[PBEsol] Cs2IrPdO6 [P-3m1] (remark: not the ground state): largest spin moment on one atom = 1.135 μB
[HSE06] Ba2InRuO6 [Fm-3m]: calculated band gap = 2.57 eV
[r2SCAN] CrNiPd2 [P4/mmm, No. 123]: field gradient Vzz (Cr) = -0.60 ×10²¹ V/m², field gradient's asymmetry (Cr) = 0.00, quadrupole coupling size (Cr) = 2.16 MHz, highest NQR line (Cr) = 1.08 MHz, field gradient Vzz (Ni) = -2.41 ×10²¹ V/m², field gradient's asymmetry (Ni) = 0.55
[r2SCAN] YInTe3 [Ama2], (010) surface: surface energy = 0.01 J/m²
[r2SCAN] Mg3O6Y2 [R3m, No. 160]: energy of formation = -3.23 eV per atom
[r2SCAN+rVV10 with HSE06 band edges] film of hexagonal WS2(0001) on rhombohedral Ba2BiSbO6(0001): valence offset (film less substrate) = -0.624 eV, conduction offset (film less substrate) = -1.82 eV
[r2SCAN+rVV10] monolayer GaSe on Sb(01-12): unrelaxed work of separation = 0.278 J/m², spacing = 3.65 Å, work function of the contact = 4.20 eV, change of vacuum level on adding the sheet = -0.115 eV
[r2SCAN] BeGaNi2 [Fm-3m, No. 225]: bulk modulus = 188 GPa
[r2SCAN] Ba3Ga4Zn2 [C2/m, No. 12]: energy of formation = -0.43 eV per atom
[r2SCAN] EuAl3(BO3)4 (europium aluminum borate) [C2, No. 5]: mean Bader charge (Eu) = 2.17 e, mean Bader charge (Al) = 2.61 e, mean Bader charge (B) = 2.43 e, mean Bader charge (O) = -1.64 e
[strained cells' stresses (r2SCAN+rVV10)] BaSn3S4 [P21/c], temperature: 900, bands: hse06, carriers: holes, doping: 19: longitudinal modulus, as AMSET was given it = 59 GPa
[r2SCAN] Cs2LiO4P [Cmc2_1, No. 36]: largest longitudinal e = 0.04 C/m², largest longitudinal d = 2.5 pC/N, largest shear d = 7.4 pC/N, size of hydrostatic d = 1.5 pC/N, largest longitudinal g = 35.9 mV m/N, largest thickness coupling k2 = 0.0 %
[r2SCAN+rVV10] sulvanite Cu3NbTe4 [P-43m], self-trapped hole (remark: no self-trapped carrier was found): trapping energy = 0.00 eV
[r2SCAN shifted to the HSE06 gap] F6Fr2Os [P-3m1, No. 164]: refractive index at 589 nm (across c) = 1.63, refractive index at 589 nm (along c) = 1.61
[r2SCAN+rVV10] BaCaIn2Cl6 [R3]: electron density of states mass = 3.0 m_e, effective density of conduction states at 300 K = 1.3e+20 per cm³, distance to the next conduction band = 0.29 eV, hole mass = 2.5 m_e, hole density of states mass = 2.6 m_e, effective density of valence states at 300 K = 1e+20 per cm³
[r2SCAN] Ni0.61Pt0.22B0.17 glass (remark: a learned potential made the glass): harmonic heat capacity (100 K) = 0.163 J/(g K), harmonic heat capacity (150 K) = 0.215 J/(g K), harmonic heat capacity (200 K) = 0.244 J/(g K), harmonic heat capacity (250 K) = 0.262 J/(g K), harmonic heat capacity (300 K) = 0.274 J/(g K), harmonic heat capacity (400 K) = 0.288 J/(g K)
[LDA] BeCdHgS3 [Imm2, No. 44]: hole mass (harmonic mean over directions) = 0.258 m_e
[r2SCAN with HSE06 band edges] Li3BO3 [P21/c], Ce on Li's site, site 4e at 0.01 0.23 0.48, in the growth that favours it most (remark: further charges may be stable): formation energy with Fermi level at valence band top (charge +3) = -6.17 eV, formation energy with Fermi level at valence band top (charge +2) = -5.04 eV, formation energy with Fermi level at valence band top (charge +1) = -0.40 eV, formation energy with Fermi level at valence band top (charge 0) = 4.79 eV, formation energy with Fermi level at valence band top (charge -1) = 11.21 eV, formation energy with Fermi level at valence band top (charge -2) = 17.45 eV
[r2SCAN] Cl3RbZn [P2_1, No. 4]: energy of formation = -1.77 eV per atom
[r2SCAN with HSE06 band edges] GaInN2 [Pmc2_1, No. 26], N_{i} center: zero phonon line (electron capture at charge +2) = 1.09 eV, relaxation energy (electron capture at charge +2) = 0.86 eV
[PBEsol] Ca6CoPd8Si3 [C2/m, No. 12]: shear modulus = 45 GPa, Young's modulus = 118 GPa
[r2SCAN] α-uranium oxytetrafluoride: isochoric specific heat at 298 K = 0.380 J/(g K)
[r2SCAN] BiIn3Pt12 [P4/mmm, No. 123]: permittivity at 633 nm (ε1) = -3.5, permittivity at 633 nm (ε2) = 36
[r2SCAN] C6Ca2NaS2 [R3m, No. 160], spin-orbit: if heavy: phonon-limited resistivity at 300 K along the best direction in r2SCAN, with any correction for spin-orbit coupling = 6.82 μΩ cm, ratio of the highest to the lowest resistivity by direction in r2SCAN, with any correction for spin-orbit coupling = 544.88, phonon-limited resistivity at 77 K by Ziman's formula in r2SCAN, with any correction for spin-orbit coupling = 0.69 μΩ cm, rise of the phonon-limited resistivity with temperature at 300 K in r2SCAN, with any correction for spin-orbit coupling = 0.685 % per K, Drude lifetime of the electrons at 300 K in r2SCAN, with any correction for spin-orbit coupling = 40.5 fs, plasma energy in r2SCAN, with any correction for spin-orbit coupling = 3.44 eV